DFT results

With MACE-MPA-0 (machine-learned potential), we obtain for AgInTeSe in P1 (P1 ordered phase, 58% dissimilar pairs) a speed of sound (shear waves, polycrystal) of 1.465 km/s and a Debye temperature from elastic constants of 154.5 K.
Calculations on CaCl₂ in Fm3̄m with PBEsol yield a speed of sound (shear waves, polycrystal) of 2.428 km/s and a Debye temperature from elastic constants of 280.6 K.